Computed values

Q: What does MS-B86bl give for LaIrZn (P-62m)?
A: The volume of the conventional unit cell (Z = 3) is 185.5 Å³.

Task: estimate the r2SCAN0 result for CdInAsS (R3m).
Answer: volume of the conventional unit cell (hexagonal axes, Z = 3) 319.0 Å³